1. NbP (niobium phosphide) in I4₁md, #109: r2SCAN unit cell volume (Z = 4) 127.7 Å³
2. TaRaAsO₅ in Pnma, #62: r2SCAN conventional cell volume 533.1 Å³, number of atoms in the cell 32
3. zinc silicate-II: r2SCAN conventional cell volume (28 atoms) 316.7 Å³, volume per atom 11.31 Å³
4. 4H-zinc sulfide: r2SCAN cell volume 156.5 Å³, number of atoms in the cell 8, volume per atom 19.56 Å³